DFT results

Task: estimate the PBE result for Pd3O4 [Pm-3n].
Answer: K_0 167 GPa

Q: What does PET-OMat-S (machine-learned potential) give for MnCr3Se4 [P2/m] (remark: not the ground state; without LO-TO splitting)?
A: The top zone-centre optical mode is 230 cm-1.

Q: What does r²SCAN give for Co3MgSiB [P-62m]?
A: The ρ_calc is 6.44 g/cc and the cohesive energy of the solid is 4.75 eV per atom.

Task: estimate the r²SCAN result for CrP2 [C2/m].
Answer: ρ_calc 5.04 g/cc, formation energy with respect to competing phases 79 meV per atom, cohesive energy of the solid 3.77 eV per atom and total density of states (TDOS) at E_F 0.20 per eV per atom

Q: What does a learned potential, harmonic, on a structure that the potential relaxed and DFT didn't give for CaTlF3 [C2/m]?
A: The wavenumber of the lowest-lying q = 0 optical phonon computed with an ML potential (negative for an unstable mode) is 36 cm-1, the maximum phonon frequency at Γ from a machine-learned interatomic potential (no NAC) is 380 cm-1, the phonon ω_min over cell-doubling q (ML potential, < 0 if imaginary) is 17 cm-1, the wavenumber of the largest imaginary mode from a machine-learned force field (written as negative, 0 if absent) is 0 cm-1, the phonon ω_max (MLIP) is 444 cm-1 and the mean phonon frequency ⟨ω⟩ (MLIP) is 203 cm-1.

Task: estimate the r2SCAN with the coupling to phonons result for MoH2 [Fm-3m].
Answer: γ (r2SCAN) 5.36 mJ/(mol K²)

Q: What does PET-OMAD-S (machine-learned potential) give for Mg8PbGe3 [Pm-3m]?
A: The Voigt–Reuss–Hill shear modulus is 32.13 GPa, the E_Hill is 78.14 GPa, the ω_max(Γ) of the simulation cell is 307.3 cm-1, the ΔH_mix relative to Mg2Pb (Fm-3m) and Mg2Ge (Fm-3m) is 16.46 meV per atom, the Poisson's ratio (Hill) is 0.216 and the longitudinal wave speed c_L in a polycrystal is 4.841 km s⁻¹.

Q: What does PBE+D3(BJ) give for a nanosheet of NbS2 [P63/mmc] (5 layers)?
A: The cleavage energy E_cl is 0.64 J/m2.

Q: What does PBE give for PdPtSi2 [P21/m]?
A: The formation energy from the elements is -0.60 eV per atom.

Q: What does PBEsol give for rhombohedral YOF [R-3m] (at 5 GPa)?
A: The lowest zone-centre optic mode frequency (negative when imaginary) is 140.9 cm-1.

Task: estimate the r2SCAN+rVV10 result for AlS [R3m].
Answer: Fröhlich coupling constant for electrons 0.55, electron Fröhlich polaron binding energy E_pol 30.3 meV, static relative permittivity ε_s entering the polaron model 7.2 and average LO phonon energy 55 meV

Q: What does PBE give for NaLaB8 [Cmmm]?
A: The atomic volume is 10.8 Å3/atom.

Task: estimate the r2SCAN+U result for TiCaLi2O4 [Pmn21].
Answer: ρ_calc 2.91 g/cc and formation energy with respect to competing phases 38 meV per atom

Task: estimate the PBEsol result for MgYGe [P63/mmc] (on the lattice of YAuGe).
Answer: calculated bandgap energy 0.00 eV

Task: estimate the rev-vdW-DF2 result for a sheet of PbSeO3 [P21/m] (2 layers).
Answer: cleavage energy E_cl 0.83 J/m2

Task: estimate the r²SCAN result for HfZnCu2Te4 [P-42m].
Answer: magnetization M 0.00 μB per atom

Q: What does PBEsol give for Lu2ZrSb2 [P4/nmm]?
A: The atomic volume is 25.1 Å3/atom.

Q: What does r²SCAN give for TlCuTe2 [I-42d]?
A: The D(E) averaged from about 0.2 eV below to about 0.2 eV above E_F is 0.078 states/eV per atom.

Task: estimate the r2SCAN+rVV10 result for Na3AsSe4 [I-43m].
Answer: formation energy from the elements -0.84 eV per atom

Q: What does Boltzmann equation in PET-MAD, on a structure that the potential relaxed and DFT didn't give for InO [I4/mmm] (temperature: 300)?
A: The directionally averaged lattice contribution to the thermal conductivity at 300 K (MLFF + BTE) is 13.37 W m⁻¹ K⁻¹, the lattice thermal conductivity along the most conductive direction at 300 K from the Boltzmann transport equation with a machine-learned potential is 14.94 W m⁻¹ K⁻¹, the min. principal κ_L (300 K, BTE, MLIP) is 10.23 W m⁻¹ K⁻¹, the highest-to-lowest directional ratio of lattice thermal conductivity κ_l at 300 K obtained by solving the BTE with a machine learning potential (MLP) is 1.46, the isotopically pure mean κ_L at 300 K (MLIP, BTE) is 13.38 W m⁻¹ K⁻¹ and the mode-averaged relative phonon linewidth ⟨Γ/ω⟩ (MLFF + BTE, 300 K) is 2.5 %.

Q: What does PBEsol+DMFT at 600 K, paramagnetic give for PdTl2KCl5 [P4/mmm] (double counting: following, kelvin: 600)?
A: The DMFT spectral gap in the paramagnetic state is 0.0 eV, the effective mass enhancement from dynamical mean-field theory is 1.7, the DMFT electronic specific heat coefficient per formula unit is 6.3 mJ/(mol K²), the maximum single-axis long-lived local moment of the paramagnetic phase from DMFT is 0.4 μ_B and the max. local √⟨m_z²⟩ (DMFT) is 1.07 μ_B.

Q: What does PET-OMAD-S (machine-learned potential) give for AlB3As4 [P-43m]?
A: The longitudinal wave speed c_L in a polycrystal is 6.574 km s⁻¹, the isotropic aggregate V_S is 3.892 km s⁻¹ and the θ_D^el is 510.5 K.

Task: estimate the r2SCAN+rVV10 result for In2KC4 [P6/mmm].
Answer: ρ_calc 3.78 g/cc, formation energy with respect to competing phases 38 meV per atom, cohesive energy of the solid 5.37 eV per atom and total density of states (TDOS) at E_F 0.28 per eV per atom

Q: What does HSE06 give for Bi2Ca2Ba2O [I4/mmm]?
A: The calculated smallest direct band-gap energy E_g,dir is 0.86 eV.

Q: What does r²SCAN give for Ti2NdLiO6 [Pmc21]?
A: The κ_L along the highest-κ direction at 300 K (r2SCAN, BTE) is 4.41 W m⁻¹ K⁻¹, the Λ at κ_cum/κ_L = 0.5 (r2SCAN phonon BTE, 300 K) is 37.8 nm, the average LTC at 300 K excluding isotope scattering, from r2SCAN Boltzmann transport calculations is 4.35 W m⁻¹ K⁻¹ and the fractional four-phonon contribution to the inverse lifetime of heat-carrying phonons at 300 K from Boltzmann transport theory at the r2SCAN level is 4 %.

Q: What does r2SCAN+rVV10 give for HgBO2 [P21/c]?
A: The magnetization M is 0.00 μB per atom.

Q: What does PET-MAD-S 1.6+D3(BJ) (machine-learned potential) give for a sheet of InS [R3m] (1 layer)?
A: The cleavage energy E_cl is 0.31 J/m2.

Q: What does r²SCAN give for Ni2FeMnSb2 [P-4m2]?
A: The atomic volume is 16.9 Å3/atom.

Q: What does r2SCAN+rVV10 give for ScAgOBr [Pmmn]?
A: The magnetization M is 0.00 μB per atom.

Q: What does r2SCAN+D4 give for GaTeCl [Pca21]?
A: The formation energy from the elements is -0.85 eV per atom.

Task: estimate the PBE result for CoZrSi2 [Cmcm].
Answer: elastic shear modulus 58 GPa and Young's modulus of elasticity 155 GPa

Task: estimate the HSE06 result for NiInAsO6 [P42nm].
Answer: calculated bandgap energy 1.12 eV